With DFT-PBEsol, we obtain for zirconium platinum ruthenium silicide (Zr₂PtRuSi₂) (Pmn2₁, orthorhombic) a frequency of the lowest Γ-point optical mode (negative values denote imaginary frequencies) of 98.82 cm⁻¹, an average linear thermal expansion coefficient at room temperature of 7.245 10⁻⁶/K, a Grüneisen γ(300 K) of 1.827, an isobaric heat capacity at room temperature of 138.96 J/(mol K) and an absolute entropy at 298.15 K of 171.66 J/(mol K).
Calculations on CoPd₂Pt₈ intermetallic (C2/m, monoclinic) with DFT-r2SCAN yield an E_above_hull of 9 meV/atom, a cohesive energy of the solid of 5.38 eV/atom, a DOS(EF) of 1.22 per eV per atom, an unrenormalized Sommerfeld coefficient γ0 of 31.8 mJ/(mol K²), a volumetric mass density of 18.53 g/cm3 and an E_form (SOC) of -0.066 eV/atom.
Calculations on PtCuAu intermetallic (Cmcm, orthorhombic) with DFT-r2SCAN yield an E_above_hull of 63 meV/atom, a cohesive energy of the solid of 4.39 eV/atom, a DOS(EF) of 0.42 per eV per atom, an unrenormalized Sommerfeld coefficient γ0 of 3.00 mJ/(mol K²), a volumetric mass density of 16.95 g/cm3 and an E_form (SOC) of -0.059 eV/atom.
Calculations on silver copper chloride (Ag₄CuCl₈) (C2/m, monoclinic) with r2SCAN+U+rVV10 yield an E_above_hull of 48 meV/atom, a DOS(EF) of 0.41 per eV per atom, an unrenormalized Sommerfeld coefficient γ0 of 12.5 mJ/(mol K²) and a volumetric mass density of 4.43 g/cm3.
Calculations on LaSb₅O₁₂ (R3̄m, rhombohedral) with DFT-r2SCAN yield an entropy of lattice vibrations at 50 K of 25 J/(mol K), an entropy of lattice vibrations at 100 K of 92 J/(mol K), an entropy of lattice vibrations at 200 K of 236 J/(mol K), an entropy of lattice vibrations at 298 K of 358 J/(mol K), an entropy of lattice vibrations at 600 K of 626 J/(mol K) and an entropy of lattice vibrations at 1000 K of 844 J/(mol K).
With r2SCAN+U, we obtain for nickel manganese titanium oxide (NiMnTi₂O₆) (R3, rhombohedral) an entropy of lattice vibrations at 50 K of 6 J/(mol K), an entropy of lattice vibrations at 100 K of 31 J/(mol K), an entropy of lattice vibrations at 200 K of 104 J/(mol K), an entropy of lattice vibrations at 298 K of 172 J/(mol K), an entropy of lattice vibrations at 600 K of 321 J/(mol K) and an entropy of lattice vibrations at 1000 K of 442 J/(mol K).
Calculations on HfRh2Ag (P4/mmm) with DFT-r2SCAN yield an E_above_hull of 106 meV/atom, a cohesive energy of the solid of 5.59 eV/atom, a DOS(EF) of 0.85 per eV per atom, an unrenormalized Sommerfeld coefficient γ0 of 8.00 mJ/(mol K²), a volumetric mass density of 12.96 g/cm3 and an E_form (SOC) of -0.564 eV/atom.
Calculations on silver scandium tin sulfide (AgScSnS₄) (Imma, orthorhombic) with DFT-r2SCAN yield an entropy of lattice vibrations at 50 K of 27.3 J/(mol K), an entropy of lattice vibrations at 100 K of 74.9 J/(mol K), an entropy of lattice vibrations at 200 K of 159.6 J/(mol K), an entropy of lattice vibrations at 298 K of 221.2 J/(mol K), an entropy of lattice vibrations at 600 K of 337.4 J/(mol K) and an entropy of lattice vibrations at 1000 K of 424.9 J/(mol K).
With PET-OMAD-S (machine-learned potential), we obtain for MgSc2In (Fm-3m) a frequency of the lowest Γ-point optical mode (negative values denote imaginary frequencies) of 157.1 cm⁻¹, an average linear thermal expansion coefficient at room temperature of 15.87 10⁻⁶/K, a Grüneisen γ(300 K) of 1.573, an isobaric heat capacity at room temperature of 96.24 J/(mol K) and an absolute entropy at 298.15 K of 137.92 J/(mol K).
Calculations on Sc₂RuNi intermetallic (Fm3̄m, cubic) with PBEsol+DMFT yield an electronic specific heat coefficient of 5.128 mJ/(mol K²).
With r2SCAN+rVV10, we obtain for niobium(V) fluoride (NbF₅) (Pmc2₁, orthorhombic) an entropy of lattice vibrations at 50 K of 28.2 J/(mol K), an entropy of lattice vibrations at 100 K of 64.2 J/(mol K), an entropy of lattice vibrations at 200 K of 123.6 J/(mol K), an entropy of lattice vibrations at 298 K of 168.0 J/(mol K), an entropy of lattice vibrations at 600 K of 259.8 J/(mol K) and an entropy of lattice vibrations at 1000 K of 333.0 J/(mol K). When NbF5 (monoclinic, C2/m) is measured, the standard entropy is 160 J/(mol K) (298 K).
With DFT-r2SCAN, we obtain for SrAuIn intermetallic (P6̄2m, hexagonal) an E_above_hull of 20 meV/atom, a cohesive energy of the solid of 3.26 eV/atom, a DOS(EF) of 0.53 per eV per atom, an unrenormalized Sommerfeld coefficient γ0 of 3.75 mJ/(mol K²), a volumetric mass density of 8.39 g/cm3 and an E_form (SOC) of -0.733 eV/atom.
With DFT-r2SCAN, we obtain for Sc3RhPd2Ga3 (P-62m) an E_above_hull of 10 meV/atom, a cohesive energy of the solid of 4.71 eV/atom, a DOS(EF) of 0.65 per eV per atom, an unrenormalized Sommerfeld coefficient γ0 of 13.77 mJ/(mol K²) and a volumetric mass density of 7.20 g/cm3.
Calculations on strontium yttrium copper oxide (Sr₂YCu₄O₈) (Cmmm, orthorhombic) with DFT-r2SCAN yield an E_above_hull of 19 meV/atom, a cohesive energy of the solid of 4.98 eV/atom, a DOS(EF) of 0.17 per eV per atom, an unrenormalized Sommerfeld coefficient γ0 of 5.9 mJ/(mol K²) and a volumetric mass density of 5.66 g/cm3.
With DFT-PBEsol, we obtain for SrZn2P2 (P-3m1) a frequency of the lowest Γ-point optical mode (negative values denote imaginary frequencies) of 82.52 cm⁻¹, an average linear thermal expansion coefficient at room temperature of 12.67 10⁻⁶/K, an in-plane (⊥ c) coefficient of linear thermal expansion at room temperature of 11.12 10⁻⁶/K, a linear expansion coefficient α∥c at room temperature of 15.77 10⁻⁶/K, a Grüneisen γ(300 K) of 1.395 and an isobaric heat capacity at room temperature of 117.40 J/(mol K).
With r2SCAN+rVV10, we obtain for BaSbP (P21/m) an E_above_hull of 37 meV/atom, a cohesive energy of the solid of 3.78 eV/atom, a DOS(EF) of 0.31 per eV per atom, an unrenormalized Sommerfeld coefficient γ0 of 2.16 mJ/(mol K²), a volumetric mass density of 5.26 g/cm3 and an E_form (SOC) of -0.930 eV/atom.